Crystal	Method	Remark	Calculated gap with tail states [eV]
a-La-Si-Al-O (cation ratio La:Si:Al = 53:28:19)	HSE06	a learned potential made the glass	5.414
a-Nb2O5	r2SCAN	a learned potential made the glass	3.21
a-Si19La18.3O57N5.6	HSE06	a learned potential made the glass	5.087
a-Si26.2Y7.7Al4.6O42.4N19	HSE06	a learned potential made the glass	4.552
a-Si-Sr-Al-O (cation ratio Si:Sr:Al = 62:26:12)	HSE06	a learned potential made the glass	5.363